Hf3GeN (Cmcm) by r2SCAN => cell volume per atom 16.1 Å3/atom
FeCuZn6 (P4/mmm) by r2SCAN => elastic tensor component C11 153 GPa, elastic tensor component C12 93.5 GPa, elastic tensor component C13 101 GPa, elastic tensor component C33 150 GPa, elastic tensor component C44 65.8 GPa, elastic tensor component C66 72.9 GPa
ErFe4B (P6/mmm) by r2SCAN => ρλ along the worst axis 23.6 ×10⁻¹⁶ Ω m², spin polarization P of the electric current 56 %
TcTi gate on zirconia by r2SCAN with HSE06 band edges (remark: a learned potential made the glass; doubtful) => Schottky barrier to the valence band 3.95 eV